Computed values

We ran r2SCAN meta-GGA on AlNi$_{2}$Sc$_{8}$ (space group #12) and found that its electric field gradient V$_{zz}$ at Ni is 4.34 ×10²¹ V/m², its Ni quadrupolar asymmetry parameter η$_{Q}$ is 0.77, its magnitude of e²qQ/h at the Ni site is 17.0 MHz, its max. NQR freq. (Ni) is 9.31 MHz, its electric field gradient V$_{zz}$ at Al is 2.60 ×10²¹ V/m² and its Al quadrupolar asymmetry parameter η$_{Q}$ is 0.85.
We ran r2SCAN+rVV10 on ZrU$_{2}$Tl$_{2}$Se$_{6}$ (space group #12) and found that its ⟨V$_{Bader}$⟩(Tl) is 31.7 Å3, its ⟨V$_{Bader}$⟩(U) is 22.0 Å3, its ⟨V$_{Bader}$⟩(Zr) is 14.2 Å3 and its ⟨V$_{Bader}$⟩(Se) is 34.3 Å3.
When GaPbCl$_{3}$ (space group #12) is calculated with r2SCAN+rVV10, the electric field gradient V$_{zz}$ at Pb is -2.13 ×10²¹ V/m², the Pb quadrupolar asymmetry parameter η$_{Q}$ is 0.03, the electric field gradient V$_{zz}$ at Ga is -2.25 ×10²¹ V/m², the Ga quadrupolar asymmetry parameter η$_{Q}$ is 0.66, the magnitude of e²qQ/h at the Ga site is 9.30 MHz and the max. NQR freq. (Ga) is 4.98 MHz.
We ran r2SCAN meta-GGA on Ru2WO6 (space group P-421m) and found that its volumetric mass density is 8.26 g/cc, its decomposition energy ΔE$_{d}$ (compound minus competing phases) is 44 meV atom⁻¹, its crystal binding energy relative to isolated atoms is 5.76 eV per atom and its DOS at the Fermi level is 0.24 per eV per atom.
When MgV$_{2}$O$_{10}$P$_{2}$ (space group #12) is calculated with r2SCAN+U, the stiffness coefficient c$_{11}$ is 210 GPa, the stiffness coefficient c$_{12}$ is 97.0 GPa, the stiffness coefficient c$_{13}$ is 29.3 GPa, the stiffness coefficient c$_{22}$ is 222 GPa, the stiffness coefficient c$_{23}$ is 35.9 GPa and the stiffness coefficient c$_{33}$ is 61.5 GPa.
When CsRbLi2Se2 (space group P4mm) is calculated with r2SCAN+D3(BJ)-ATM, the wavenumber of the lowest-lying optical phonon at the Brillouin zone centre (negative if imaginary) is 61.66 cm⁻¹, the average electronic part of the relative permittivity is 3.938, the long-wavelength index of refraction (isotropic average) is 1.985 and the n$_{e}$ − n$_{o}$ is -0.050.
When SnSrTeO$_{6}$ (space group #149) (at 300 kelvin) is calculated with r2SCAN meta-GGA, the frequency at which the normalised accumulated lattice thermal conductivity reaches 50% is 70 cm⁻¹ and the frequency at which the normalised accumulated lattice thermal conductivity reaches 90% is 167 cm⁻¹.
When GaIn$_{2}$Zn$_{2}$ (space group #127) is calculated with r2SCAN meta-GGA, the color coordinate L* is 96, the color coordinate a* is 0.00, the CIELAB yellow-blue coordinate b* is 0.00 and the CIELAB chroma is 0.00.
We ran DFT-LDA on Ru$_{2}$Ta$_{3}$ (space group #166) (remark: doubtful: it includes the strain energy of another functional's geometry) and found that its ΔH$_{f}$ is 0.2 eV per atom.
We ran HSE06 hybrid DFT on Ac2MgSnO6 (space group P21/c) and found that its calculated electronic band gap is 5.4 eV.
When RbNbCl6 (space group C2/c) is calculated with r2SCAN+rVV10, the bulk modulus K is 16 GPa.
When Mg2FePtO6 (space group R3) (at 300 K) is calculated with r2SCAN+U, the κ$_{lat}$ is 9.2 W m⁻¹ K⁻¹, the k$_{L}$ (no isotope scattering) is 9.2 W m⁻¹ K⁻¹, the lattice contribution to the thermal conductivity with 100 nm grains is 5.3 W m⁻¹ K⁻¹, the phonon thermal diffusivity D$_{ph}$ is 3.1 mm²/s, the ρc_v is 3.00 MJ/(m³ K) and the heat-capacity-weighted anharmonic linewidth-to-frequency ratio in percent is 1.6.